DFT results

When monoclinic AlAsGa3N3 (Pm) (biaxially strained by -2.4% in the (001) plane) is calculated with SevenNet-0 (machine-learned potential) (remark: doubtful: it relaxed to a cell whose proportions differ from the given one's by over 8%), the lowest zone-center optical phonon frequency (negative if imaginary) is 68.29 cm^-1.
When hexagonal SeTe2 (P6_3mc) (uniaxial strain ∥ [1-100]: +3%) is calculated with r2SCAN+D3(BJ), the lowest zone-center optical phonon frequency (negative if imaginary) is 19.74 cm^-1.
We ran r2SCAN on orthorhombic Be2Cd3STe4 (Imm2) and found that its lowest zone-center optical phonon frequency (negative if imaginary) is 31.45 cm^-1, its direction-averaged optical dielectric constant is 7.207 and its direction-averaged n(0) is 2.685.
We ran B3LYP on PbB2GeO6 (R-3) (on the lattice of CaB2GeO6) and found that its lowest zone-center optical phonon frequency (negative if imaginary) is 112.1 cm^-1.
When cubic Al2MnV (F-43m) is calculated with PBEsol, the lowest zone-center optical phonon frequency (negative if imaginary) is 212.1 cm^-1.
We ran PBEsol on chalcopyrite CuGaSe2 (I-42d) (at 4 gigapascals) and found that its lowest zone-center optical phonon frequency (negative if imaginary) is 56.33 cm^-1, its directionally averaged lattice thermal conductivity κ_L at 300 K is 10.49 W m-1 K-1, its κ_L (⊥ c, 300 K) is 10.36 W m-1 K-1, its lattice thermal conductivity in the c direction at 300 K is 10.76 W m-1 K-1 and its directionally averaged lattice thermal conductivity at 300 K without isotope scattering is 10.66 W m-1 K-1.
We ran PBEsol on orthorhombic Hf2Ti (Cmmm) and found that its lowest zone-center optical phonon frequency (negative if imaginary) is -48.92 cm^-1.
When trigonal Co2CuNb3 (P-3m1) is calculated with r2SCAN, the lowest zone-center optical phonon frequency (negative if imaginary) is 114.2 cm^-1.
We ran PBEsol on tetragonal Al2As3Ga (I-4m2) (biaxially strained by +1.2% in the (110) plane) and found that its lowest zone-center optical phonon frequency (negative if imaginary) is 77.31 cm^-1, its directionally averaged lattice thermal conductivity κ_L at 300 K is 35.98 W m-1 K-1, its κ_L (⊥ c, 300 K) is 39.20 W m-1 K-1 and its directionally averaged lattice thermal conductivity at 300 K without isotope scattering is 36.33 W m-1 K-1.
When rhombohedral I6K2TlY (R3) is calculated with r2SCAN, the lowest zone-center optical phonon frequency (negative if imaginary) is 28.09 cm^-1, the direction-averaged optical dielectric constant is 3.485, the direction-averaged n(0) is 1.867 and the optical birefringence (extraordinary minus ordinary) is 0.004.
We ran r2SCAN on monoclinic O2Si (P2_1/c) (ε_biax = +1.5% in the (100) plane, all other strains zero) and found that its lowest zone-center optical phonon frequency (negative if imaginary) is 27.50 cm^-1, its direction-averaged optical dielectric constant is 2.149 and its direction-averaged n(0) is 1.466. In experiments on unstrained O2Si (amorphous), the electronic permittivity is 2.15 (high-frequency dielectric constant) and the refractive index is 1.46 (infrared).
When γ-TiCu (P4/nmm) (+2.4% biaxial strain in the (100) plane) is calculated with EAM (force field), the lowest zone-center optical phonon frequency (negative if imaginary) is 155.7 cm^-1.
We ran MACE-MPA-0+D3(BJ) (machine-learned potential) on monoclinic C5H11NO2 (P2_1/c) (at 6 gigapascals) and found that its lowest zone-center optical phonon frequency (negative if imaginary) is 45.42 cm^-1.
We ran PET-OMat-S (machine-learned potential) on monoclinic As3BGa4Sb2 (Cm) and found that its lowest zone-center optical phonon frequency (negative if imaginary) is 56.09 cm^-1.
We ran r2SCAN on 4H-ZnS (P63mc) and found that its lowest zone-center optical phonon frequency (negative if imaginary) is 57.01 cm^-1, its directionally averaged lattice thermal conductivity κ_L at 300 K is 30.66 W m-1 K-1, its κ_L (⊥ c, 300 K) is 31.35 W m-1 K-1, its lattice thermal conductivity in the c direction at 300 K is 29.29 W m-1 K-1 and its directionally averaged lattice thermal conductivity at 300 K without isotope scattering is 33.53 W m-1 K-1. In experiments on ZnS (F-43m), the thermal conductivity is 27 W/(m K) (m-ZnS grade) and the thermal conductivity is 27.2 W/(m K) (298 K, multispectral-grade CVD). In experiments on ZnS (wurtzite, P63mc), the thermal conductivity is 27 W/(m K) (in the basal plane).
When trigonal AlHgIS (P3m1) is calculated with BEEF-vdW, the lowest zone-center optical phonon frequency (negative if imaginary) is 10.75 cm^-1.
When trigonal HfPt2Se5Te (P3m1) (biaxially strained by -0.8% in the (0001) plane) is calculated with rVV10, the lowest zone-center optical phonon frequency (negative if imaginary) is 20.80 cm^-1.
When orthorhombic CoMn (Pmma) is calculated with HSE12, the lowest zone-center optical phonon frequency (negative if imaginary) is 161.5 cm^-1.
When Pb4SnS4Se (R3m) is calculated with HSE06, the lowest zone-center optical phonon frequency (negative if imaginary) is -26.36 cm^-1.
We ran PET-OMAD-S (machine-learned potential) on Li2BeSnSe4 (I-4) and found that its lowest zone-center optical phonon frequency (negative if imaginary) is 68.51 cm^-1.
When cubic AlNbO6Pb2 (Fm-3m) ([001]–[110] shear strain: +2.4%) is calculated with r2SCAN, the lowest zone-center optical phonon frequency (negative if imaginary) is -35.56 cm^-1, the direction-averaged optical dielectric constant is 6.135 and the direction-averaged n(0) is 2.477.
When tetragonal GeSi7VW3 (P4mm) is calculated with PBEsol, the lowest zone-center optical phonon frequency (negative if imaginary) is 88.92 cm^-1, the basal-plane resistivity due to electron-phonon scattering at 300 K is 18.38 micro-ohm cm, the c-axis resistivity due to electron-phonon scattering at 300 K is 42.85 micro-ohm cm, the EPC constant λ is 0.167 and the electron MFP at 300 K is 15.74 nm.
When Nb2WAl3 (R-3m) is calculated with PBEsol, the lowest zone-center optical phonon frequency (negative if imaginary) is 79.38 cm^-1, the basal-plane resistivity due to electron-phonon scattering at 300 K is 72.17 micro-ohm cm, the c-axis resistivity due to electron-phonon scattering at 300 K is 43.49 micro-ohm cm, the EPC constant λ is 0.768 and the electron MFP at 300 K is 2.652 nm.
We ran PET-OMat-S (machine-learned potential) on cubic CaIr4Y (F-43m) (biaxially strained by +3% in the (001) plane) and found that its lowest zone-center optical phonon frequency (negative if imaginary) is 39.51 cm^-1.